First-principles data

According to LDA, Ce2CuRuSi2 (P-4m2, No. 115) has a calculated band gap of 0.00 eV. At the r2SCAN+U+rVV10 level, KMo2O2Cl7 (C2/c, No. 15) shows an electrons per atom (filled shells, Cl 3p) of 5.4 and a band centre from the valence band top (filled shells, Cl 3p) of -2.06 eV.